DFT results

Compound & Space group & Method & Result \\
\hline
LaY2Ni2 & C2/c & DFT (r2SCAN) & cell volume 481.4 Å³; number of atoms in the cell 20 \\
YScAl2N4 & P4mm & LC-ωPBE & volume of the unit cell 86.79 Å³; number of formula units Z 1 \\